Computed values

According to PBEsol, LaTeF (P4/nmm) has a stiffness matrix element C13 of 58.92 GPa, a stiffness matrix element C33 of 98.52 GPa, a stiffness matrix element C44 of 45.61 GPa, a Poisson's ratio νH in the Hill approximation of 0.284, a longitudinal sound velocity vl (polycrystalline) of 4.264 km s⁻¹ and a vt (polycrystal) of 2.341 km s⁻¹. At the vdW-DF2 level, Fr1 Li3 S2 (P-3m1) shows a stiffness matrix element C13 of 7.37 GPa, a stiffness matrix element C33 of 10.08 GPa, a stiffness matrix element C44 of 6.93 GPa, a Poisson's ratio νH in the Hill approximation of 0.292, a longitudinal sound velocity vl (polycrystalline) of 2.485 km s⁻¹ and a vt (polycrystal) of 1.347 km s⁻¹. According to HSE06, Bi2 Cd1 Cs2 Sr1 (P-4m2) has a stiffness matrix element C13 of 9.31 GPa, a stiffness matrix element C33 of 21.85 GPa, a stiffness matrix element C44 of 5.79 GPa, a Poisson's ratio νH in the Hill approximation of 0.269, a longitudinal sound velocity vl (polycrystalline) of 2.207 km s⁻¹ and a vt (polycrystal) of 1.241 km s⁻¹. At the PBEsol level, TaRh2Al (I4/mmm) shows a stiffness matrix element C13 of 195.4 GPa, a stiffness matrix element C33 of 353.2 GPa, a stiffness matrix element C44 of 84.64 GPa, a Poisson's ratio νH in the Hill approximation of 0.346, a longitudinal sound velocity vl (polycrystalline) of 5.434 km s⁻¹ and a vt (polycrystal) of 2.635 km s⁻¹.